Calculated properties

At the r²SCAN+rVV10 level, CaInCl3 in R-3 shows a net moment of 0.00 μB/formula unit.

At the r2SCAN level, LiCu2Zn2Al7 in P4/mmm shows a total spin moment of 0.00 μB per formula unit.

At the PBEsol level, Ni8AgAu3 in P-6m2 (remark: another spin order may be lower) shows a magnetic moment of 3.36 μB/formula unit.

At the PBE level, EuVO4 in I41/amd shows a total magnetic moment of 6.0 μB per formula unit.